Computed values

formula	space group	method	remark	energy of mixing from Ti4Ge2SnPb and Ti4Ge2AlPb in the P2/m structure [meV/atom]
Ti₈Ge₄AlSnPb₂	C2/m	r²SCAN	doubtful: the cell and its end members may not have kept one structure	-0.098